Calculated properties

amorphous Cu64La23Mg13 by r2SCAN (remark: a learned potential made the glass; this method failed its lab check) => thermal conductivity at 100 K 2.23 W m⁻¹ K⁻¹, thermal conductivity at 150 K 3.21 W m⁻¹ K⁻¹, thermal conductivity at 200 K 4.17 W m⁻¹ K⁻¹, thermal conductivity at 250 K 5.12 W m⁻¹ K⁻¹, thermal conductivity at 400 K 7.89 W m⁻¹ K⁻¹, thermal conductivity at 500 K 9.73 W m⁻¹ K⁻¹
orthorhombic Cd3InRb2 [Pmma] by G₀W₀@r²SCAN => G0W0 electron lifetime at 2 eV 4.0 fs, electron inelastic mean free path λ at 2 eV in the G0W0 approximation 2.13 nm, electron inelastic mean free path λ at 5 eV in the G0W0 approximation 0.7 nm, hot-hole lifetime at 2 eV (G0W0) 3.8 fs, hole IMFP at 2 eV (G0W0) 1.5 nm